According to r2SCAN meta-GGA, ScZn12 in I4/mmm has an elastic tensor component C11 of 197 GPa, an elastic tensor component C12 of 42.5 GPa, an elastic tensor component C13 of 63.7 GPa, an elastic tensor component C33 of 148 GPa, an elastic tensor component C44 of 61.2 GPa and an elastic tensor component C66 of 49.3 GPa.
At the r²SCAN+U level, MnBaP2O7 in P-1 shows an elastic tensor component C11 of 165 GPa, an elastic tensor component C12 of 46.3 GPa, an elastic tensor component C13 of 45.4 GPa, an elastic tensor component C22 of 64.9 GPa, an elastic tensor component C23 of 29.8 GPa and an elastic tensor component C33 of 132 GPa.